Computed values

AuSiP [R3m] by HSE06+D3 (remark: with a line 85% as strong at 506 cm⁻¹) => frequency of the strongest Raman line in HSE06 585 cm⁻¹